* Co8B3C (space group No. 89): MS0 (remark: another spin order may be lower) magnetic moment per formula unit 10.37 μB